compound	symmetry	method	remark	mean electron mass [electron masses]
orthorhombic Tl2SnI4 (thallium tin iodide)	Cmmm	r²SCAN+rVV10	-	0.49
orthorhombic tellurium(VI) oxide (TeO3)	Pnma	r2SCAN	-	0.66
monoclinic Cs2Hg(CO3)2	C2/m	r2SCAN	-	0.82
tetragonal LiSr2NS	P4/mmm	TPSS	doubtful: the gap is so narrow that the bands may be inverted	0.22
HgTi(AsO4)2	C2/m	r2SCAN	-	1.90
tetragonal calcium dicarbide (CaC2)	I4/mmm	r2SCAN	-	0.46
monoclinic SrWF5 (strontium tungsten fluoride)	C2/c	r²SCAN+U	-	0.62
rhombohedral CaMg2TeO6	R3	r2SCAN	-	0.53
C14H16BrNO4	P21	r²SCAN+rVV10	-	12.00
trigonal CsScCdBr6 (cesium scandium cadmium bromide)	P312	mBEEF	doubtful	1.57
C11H12O5	Cc	r²SCAN+rVV10	-	12.00
monoclinic CaP2N4	Cc	r2SCAN	-	1.10